First-principles data

With DFT-r2SCAN, we obtain for the (011̄2) face of rhombohedral Ba₃Sc₄O₉ (R3̄) (top layer a half-occupied layer of BaO, then O, from the bulk band edges) a conduction band minimum below the vacuum level of 0.3 eV.